[r²SCAN] MnFe3Pd3Ni (Pmm2), +2.4% biaxial strain in the (001) plane: spin polarization near the Fermi level = -57.37 %, highest spin moment of any atom = 3.928 Bohr magnetons, mean biaxial stress (tension positive) = 6.915 GPa